Hf7TiO16 (space group P1) was studied in GW (G0W0@r2SCAN), where its computed electronic band gap equals 5.13 eV. Within DFT-r2SCAN, CrMgS4Sc (space group Imma) is found to have a phonon mean free path at 50% cumulative lattice thermal conductivity at 300 K (BTE, r2SCAN) of 135.3 nm and a four-phonon contribution to the total scattering rate of heat-carrying phonons at 300 K (BTE, r2SCAN) of 5.6 %. Within DFT-r2SCAN, AlCa2MnSe5 (space group Cmc21) (300 K) is found to have a third-order anharmonic force in classically sampled thermal configurations as a percent of the harmonic force of 21, a four-phonon scattering as a percentage of all scattering of heat-carrying phonons of 11 and a percentage of κ_lat carried by phonon coherences of 22. Ba2O6SbTl (space group Fm-3m) was studied in DFT-r2SCAN, where its electron effective mass equals 0.12 m₀. Al2As2Sn (space group R3m) was studied in r2SCAN+rVV10, where its mean atomic volume equals 25.0 Å³/atom. Ga2Ir3Ti (space group P4/mmm) was studied in DFT-r2SCAN, where its L* equals 76, its colour parameter a* equals 1, its CIE 1976 b* coordinate equals 3 and its chroma C* equals 3. scandium iodate (space group R-3) was studied in r2SCAN+rVV10, where its maximum phonon frequency equals 876 cm-1, its ωLO,max at Γ equals 864 cm-1, its ⟨ωph⟩ equals 357 cm-1, its Debye temperature from the mean lattice vibrational frequency equals 684 K, its widest gap in the phonon density of states equals 249 cm-1 and its vibrational zero-point energy equals 66.3 meV per atom. Cu2O7Sr3 (space group I4/mmm) was studied in DFT-r2SCAN, where its R(450 nm) equals 41 %, its R(550 nm) equals 50 %, its R(633 nm) equals 53 % and its R(650 nm) equals 53 %. Ba3Ga3Ir2 (space group Cmcm) was studied in DFT-r2SCAN, where its abs. cross section per particle volume (small sphere in water, 400–700 nm) equals 20 μm²/μm³ and its abs. cross section per particle volume (small sphere in water, 700–1350 nm) equals 6.6 μm²/μm³. Within DFT-r2SCAN, KO2Y (space group R-3m) (300 K) is found to have a heat-carrier mean free path (median) of 19 nm, a median group velocity of heat-carrying phonons of 3.3 km/s and a κ-weighted median phonon relaxation time of 6.2 ps. Ca2CdP2 (space group Cmc21) was studied in DFT-r2SCAN, where its effective electron mass in the a direction equals 0.20 m₀, its electron effective mass along the b axis equals 1.4 m₀ and its electron mass parallel to the c-axis equals 1.4 m₀. Within r2SCAN+rVV10, fibrous red P (space group P-1) (at 600 K) is found to have a median vg (heat carriers, lowest-κ direction) of 1.1 km/s and a median relaxation time of heat-carrying phonons along the lowest-κ direction of 11 ps. NaO24Pr9S2Si6 (space group P3) was studied in DFT-r2SCAN, where its bulk modulus equals 113 GPa. Within r2SCAN+U, O9Sr2V3 (space group P21/c) is found to have a Pugh's ductility index (B/G) of 2.26, a longitudinal sound velocity of 5.82 km/s, a shear wave velocity of 3.07 km/s, an average sound speed v_avg of 3.43 km/s, a Debye temperature θD of 432 K and an amorphous limit of the lattice thermal conductivity of 1.2 W/(m K). F6Sn2Zn (space group C2/m) was studied in r2SCAN+rVV10, where its in-plane me* equals 0.78 m₀, its electron density-of-states effective mass equals 1.0 m₀, its conduction-band effective DOS at 300 K equals 2.6e+19 cm⁻³, its E_CB2 − E_CB1 equals 0.94 eV, its hole effective mass equals 4.8 m₀ and its in-plane effective mass of holes equals 5.0 m₀. Within DFT-r2SCAN, Sr2BiOsO6 (space group C2/m) is found to have a ΔE_hull of 29 meV per atom, a cohesive energy Ec of 5.14 eV/atom, a D_calc of 7.70 g/cc and an energy of formation including the spin-orbit interaction of -1.986 eV/atom. A neutral La interstitial in La2Ir (space group P-3m1) (27-atom cell) was studied in DFT-r2SCAN, where its near-Fermi-level density of states (DOS, window half-width ≈ 0.4 eV) equals 0.912 states/eV per atom. Ag2CdS4Si (space group Pmn21) was studied in r2SCAN+D4, where its mean atomic volume equals 21.9 Å³/atom. Ir3La2Rh (space group R-3m) was studied in DFT-r2SCAN, where its EFG Vzz (La) equals -1.71 ×10²¹ V/m², its EFG asymmetry parameter η at the La site equals 0.00, its absolute value of the nuclear quadrupole coupling constant of lanthanum equals 8.54 MHz, its max. NQR freq. (La) equals 1.83 MHz, its EFG Vzz (Rh) equals -9.76 ×10²¹ V/m² and its EFG asymmetry parameter η at the Rh site equals 0.00. Within HSE06+SOC, n-type conduction in BaFNSr (space group R3m) is found to have a thermopower S with 1e+18 carriers/cm³ at 600 K of -534 μV K⁻¹, a thermopower S with 1e+19 carriers/cm³ at 600 K of -344 μV K⁻¹, a thermopower S with 1e+20 carriers/cm³ at 600 K of -201 μV K⁻¹ and a thermopower S with 1e+21 carriers/cm³ at 600 K of -98 μV K⁻¹. N on O's site in Cs3LiTi7O16 (space group P1) (site 1a at 0.45 0.33 0.58) was studied in r2SCAN with HSE06 band edges (remark: further charges may be stable), where its triple donor level (2+/3+) above Ev equals 1.49 eV, its triple donor level (2+/3+) below Ec equals 3.07 eV, its transition level (1−/2+) above Ev equals 1.64 eV and its transition level (1−/2+) below Ec equals 2.92 eV. antimony selenide (space group P21/c) was studied in r2SCAN+rVV10 and r2SCAN, where its dimensionless Fröhlich coupling strength for electrons equals 0.643, its polaron binding energy for electrons equals 13 meV, its effective mass of the electron polaron equals 0.42 m₀, its Fröhlich polaron coupling constant for holes equals 0.797, its E_bind of the hole polaron equals 16 meV and its hole-polaron mass m_pol equals 0.62 m₀. Within DFT-r2SCAN, In3Ta3O6(BO3)2 (space group P-62m) is found to have a 2p orbital population per B atom (occupied states) of 1.1, a centroid of the occupied B 2p PDOS (E_VBM = 0) of -6.18 eV, a 2p orbital population per O atom (occupied states) of 4.9 and a centroid of the occupied O 2p PDOS (E_VBM = 0) of -4.06 eV. Within a dielectric-dependent hybrid+SOC, Ba0.5Pb0.5SnO3/BaSnO3 on SrHfO3(001) is found to have a valence band lineup (Ba0.5Pb0.5SnO3 measured from BaSnO3) of 0.475 eV, a computed Eg(Ba0.5Pb0.5SnO3) of 3.04 eV and a computed Eg(BaSnO3) of 3.26 eV. GaPtSb (space group F-43m) was studied in DFT-r2SCAN, where its ΔHf equals -0.44 eV/atom. A15 AlMo3 was studied in DFT-HSE06, where its near-Fermi-level density of states (DOS, window half-width ≈ 0.4 eV) equals 0.377 states/eV per atom and its highest zone-center phonon frequency of the computed cell equals 358.9 cm-1. Within r2SCAN+rVV10, FSeTe (space group P-1) (300 K) is found to have a heat-carrier mean free path (median) of 10 nm, a median group velocity of heat-carrying phonons of 1.9 km/s and a κ-weighted median phonon relaxation time of 5.2 ps. lead(II) oxide (space group Pmn21) was studied in r2SCAN and r2SCAN+rVV10, where its n (E ∥ a) equals 2.674, its refractive index for light polarized along the b axis equals 2.437 and its n (E ∥ c) equals 2.607. As measured, PbO (litharge, P4/nmm) has a refractive index of 2.65 (single crystal, at 589 nm, in the basal plane) and a refractive index of 2.535 (at 589 nm, along c). HfSiO4 (space group I41/amd) was studied in MACE-MPA-0 (machine-learned potential), where its ΔHf equals -3.37 eV/atom. Experimentally, it has a formation enthalpy of -2050.6 kJ/mol (hafnon (zircon structure), 298 K, drop solution calorimetry). A self-trapped electron in Mg4Nb2O9 (space group P-3c1) was studied in DFT-r2SCAN, where its energy gain upon self-trapping equals 0.58 eV, its trap level below the conduction band edge equals 1.71 eV and its energy cost of the lattice distortion equals 1.13 eV. BeCsPuS3 (space group P21/m) was studied in r2SCAN+rVV10, where its total magnetic moment per atom equals 0.83 μ_B/atom. BeF6HgRb (space group C2) was studied in DFT-r2SCAN, where its ΔE to next VB (same spin) equals 0.50 eV.